Sr2LaCu2GaO7 [Ima2] / r²SCAN / maximum phonon frequency 711 cm-1 / highest zone-center longitudinal optical phonon frequency 706 cm-1 / mean phonon frequency 285 cm-1 / first-moment Debye temperature 547 K / widest gap in the phonon density of states 20 cm-1 / zero-point vibrational energy (ZPVE) 53.0 meV atom⁻¹
Ni3B7O13I [F-43c] / r²SCAN+U / maximum phonon frequency 1279 cm-1 / mean phonon frequency 611 cm-1 / first-moment Debye temperature 1171 K / widest gap in the phonon density of states 9 cm-1 / zero-point vibrational energy (ZPVE) 113.6 meV atom⁻¹ / specific heat cv at 298 K 0.554 kJ/(kg K)